formula; symmetry; case; functional; result
PtNiTa₆; Pm-3; -; LDA; volume per atom 16.1 Å3/atom
Ir₂Ta; Cmcm; -; PET-OMat-S (machine-learned potential); bulk elastic modulus 279 GPa
PtRu₆V₅; Immm; -; r2SCAN; "average Bader volume per V atom 9.2 Å3; average Bader volume per Ru atom 16.6 Å3; average Bader volume per Pt atom 17.6 Å3"
aragonite-type SrCO₃; -; at 600 K; r2SCAN; thermal-conductivity-weighted median phonon group velocity 2.7 km s⁻¹